DFT results

formula  space group  case  method  remark  result  experiment
yttrium palladium zinc oxide Y2PdZnO6  R-3  -  PBEsol  -  lowest optical phonon frequency at Γ (imaginary shown as negative) 123.7 cm-1  -
orthorhombic CsPbBr3  -  -  MS2  -  shear modulus of a randomly oriented polycrystal 7.26 GPa; polycrystalline elastic modulus E 19.3 GPa; Poisson's ratio (polycrystalline average) 0.332; elastic constant C11 29.5 GPa; elastic constant C12 11.7 GPa; elastic constant C13 17.9 GPa  Young's modulus 15.8 GPa
KZn4SbO7  P6_3mc  -  HSE06  -  calculated band-gap energy 2.9 eV  -
PdSb2  Pnnm  -  r2SCAN  -  compression modulus 93 GPa  -
Pd-In-Bi compound Pd5InBi  P4/mmm  -  r2SCAN  -  density of states at the Fermi level 0.20 per eV per atom  -
CsSrCaO6Br  R3  -  HSE06  doubtful  directionally averaged hole effective mass (harmonic mean) 3.676 m0  -
cesium potassium vanadium fluoride Cs2KVF6  R-3m  -  r2SCAN+U  -  electric field gradient V_zz at F 5.27 ×10²¹ V/m²; electric field gradient asymmetry η at the fluorine nucleus 0.37  -
HfCo2B2  I4/mmm  -  r2SCAN  -  5d orbital population per Hf atom (occupied states) 2.9; centre of gravity of the occupied Hf 5d states with respect to the Fermi energy -3.55 eV; 3d orbital population per Co atom (occupied states) 7.8; centre of gravity of the occupied Co 3d states with respect to the Fermi energy -2.29 eV; 2p orbital population per B atom (occupied states) 2.7; centre of gravity of the occupied B 2p states with respect to the Fermi energy -4.02 eV  -
barium gallium chromium oxide BaGaCr2O8  P-3  -  r2SCAN+U  -  elastic stiffness constant C11 74.9 GPa; elastic stiffness constant C12 0.5 GPa; elastic stiffness constant C13 29.5 GPa; elastic stiffness constant C33 86.9 GPa; elastic stiffness constant C44 38.6 GPa; elastic stiffness constant C14 2.6 GPa  -
Ba2Zn7Al  P-4m2  -  LDA  -  D(E) averaged from about 0.2 eV below to about 0.2 eV above E_F 0.641 states/eV per atom  -
C12H9ClMnN8  P-1  -  r2SCAN+rVV10  -  average electron effective mass 9.30 m0  -
SrTiO3  P4mm  F on O's site, site 1b at 0.5 0.5 0.02, in the growth that favours it most  r2SCAN with HSE06 band edges  By its imaginary polar vibration the perfect crystal would distort at 0 K, and these numbers are for the undistorted form  defect formation energy at the valence band maximum (q = +1) -3.19 eV; defect formation energy at the valence band maximum (q = 0) 0.17 eV  -
magnesium cadmium oxide Mg3CdO4  Pmmm  -  r2SCAN  -  average volume per atom 10 Å³ per atom  -
D022 NbAl3  I4/mmm  -0.5% uniaxial strain along [100]  HSE06  -  average volume per atom 16 Å³ per atom  -
NbWMo  P3m1  -  r2SCAN  -  ε_2 at 0.5 eV excluding the intraband (Drude) term 37; ε_2 at 0.75 eV excluding the intraband (Drude) term 35; ε_2 at 1 eV excluding the intraband (Drude) term 35; ε_2 at 1.25 eV excluding the intraband (Drude) term 36; ε_2 at 1.5 eV excluding the intraband (Drude) term 30; ε_2 at 2 eV excluding the intraband (Drude) term 24  -
barium yttrium sulfide BaYS2  R-3m  -  r2SCAN+rVV10  -  shortest Y–S bond length 2.79 angstrom; shortest Ba–S bond length 3.13 angstrom  -
CsCdAsSe3  P2_1/c  F(Se), site 4e at 0.21 0.11 0.47  HSE06  further charges may be stable  (+/-) thermodynamic transition level above the valence band edge 1.67 eV; (+/-) thermodynamic transition level below the conduction band edge 1.16 eV  -
Mn2CoRhAs2  Pm  -  r2SCAN  -  average Bader charge of Mn 0.92 e; average Bader charge of Co 0.03 e; average Bader charge of Rh -0.49 e; average Bader charge of As -0.69 e  -
PbFe(TeO3)2  C2/c  -  r2SCAN+U+rVV10  -  average electron effective mass 1.00 m0  -
ZrGeSb (100) surface  P4/nmm  terminated by a half-occupied layer of ZrGeSb over ZrGeSb  r2SCAN  -  WF 4.3 eV  -
Sr4Bi4Mn2Nb4O23  C2/m  -  HSE06  -  maximum absolute local magnetic moment on Mn (atomic-sphere integration) 3.14 μ_B  -
Sr-Zn-In-Ga compound Sr2Zn4In3Ga  P-4m2  -  r2SCAN  -  absorption cross section per unit volume of a small sphere in water from 400 to 700 nm 16 μm²/μm³; absorption cross section per unit volume of a small sphere in water from 700 to 1350 nm 6.0 μm²/μm³  -
stannite CuZn2GaSe4  I-42m  Si(Ga)  HSE06  -  (+/0) thermodynamic transition level above the valence band edge 1.78 eV; (+/0) thermodynamic transition level below the conduction band edge 0.02 eV  -
Ag2HgSnTe2S2  Fmm2  -  r2SCAN + SOC  The undoped crystal's own electrons and holes change the coefficient by 10 μV/K or more up to 10¹⁹ per cm³ at 300 K, up to 10²⁰ at 600 K and up to 10²⁰ at 900 K, and the second set's often at heavier doping and lower temperature too. Those values, of which some even have their sign reversed, hang on the overlap, and on giving electrons and holes the same relaxation time. r2SCAN can close a real gap. HSE06 gives these bands a gap of 0.29 eV  undoped a-axis Seebeck coefficient at room temperature 81 μV/K; undoped a-axis Seebeck coefficient at 600 K 98 μV/K; undoped a-axis Seebeck coefficient at 900 K 90 μV/K; b-axis Seebeck coefficient α_b (undoped, T = 300 K) -81 μV/K; b-axis Seebeck coefficient α_b (undoped, T = 600 K) -121 μV/K; b-axis Seebeck coefficient α_b (undoped, T = 900 K) -144 μV/K  -
Co-Sn compound CoSn  Pm-3m  -  r2SCAN+SOC  -  D(E) averaged from about 0.2 eV below to about 0.2 eV above E_F 0.296 states/eV per atom; maximum site-projected spin moment 1.093 μ_B; largest absolute orbital contribution to an atom's magnetic moment 0.050 μ_B  -
barium arsenide BaAs2  Pc  Te(As), site 2a at 0.9 0.35 0.71, in the growth that favours it most  r2SCAN+rVV10 with HSE06 band edges  -  defect formation enthalpy with the Fermi energy at midgap 1.71 eV  -
barium zinc oxide BaZnO2  R-3m  -  r2SCAN  -  compression modulus 54 GPa  -
bixbyite In2O3  Ia-3  interstitial In, in the growth that favours it most  r2SCAN with HSE06 band edges  further charges may be stable  defect formation energy at the valence band maximum (q = +3) -3.98 eV  -
Ti-Ag-Al compound TiAgAl2  P4/mmm  -  r2SCAN  -  unscreened free-carrier plasma energy ħω_p 4.57 eV; minimum Drude plasma frequency over polarization directions 4.19 eV; position of the lowest plasmon resonance 16.36 eV; percentage of solar radiation absorbed by an opaque slab 48 %; visible transmittance T_vis at a film thickness of 10 nm 27 %; hyperbolic bandwidth 0.00 eV  -
tantalum niobium nitride TaNbN2  P-3m1  -0.75% biaxial strain in the (11-20) plane  r2SCAN  -  D(E) averaged from about 0.2 eV below to about 0.2 eV above E_F 0.261 states/eV per atom; average v_F 4.475 10⁵ m/s; E_strain 2.394 meV per atom; direction-averaged in-plane stress σ_ip (positive for tension) -4.586 GPa  -
Ag2CdZn3Ga2S8  P1  V(S), site 1a at 0.39 0.01 0.01  r2SCAN with HSE06 band edges  further charges may be stable  (2+/0) thermodynamic transition level above the valence band edge 1.09 eV; (2+/0) thermodynamic transition level below the conduction band edge 1.57 eV; (0/-) thermodynamic transition level above the valence band edge 2.64 eV; (0/-) thermodynamic transition level below the conduction band edge 0.02 eV  -
titanium cobalt copper carbide Ti8Co2CuC8  I4/mmm  -  r2SCAN  -  average volume per atom 10 Å³ per atom  -